{"compound": "GeSi₃C₃Sn", "space_group": "Cm, monoclinic", "system": "biaxial ε_∥ = -0.5%, (010) plane", "method": "PBEsol", "E_strained − E_unstrained [meV per atom]": 0.751, "average in-plane normal stress (+ tensile, − compressive) [GPa]": -1.660}